r2SCAN predicts that NiLiSi2O6 (space group C2/c) has a net moment m per formula unit of 1.0 μB.
r²SCAN+rVV10 gives HfLaSbO6 (space group P312) a net moment m per formula unit of 0.00 μB.
r2SCAN predicts that SnAuNi (space group P63/mmc) has a net moment m per formula unit of 0.00 μB.
r2SCAN gives DyAg2In (space group Fm-3m) (remark: 4f moments left out) a net moment m per formula unit of 0.00 μB.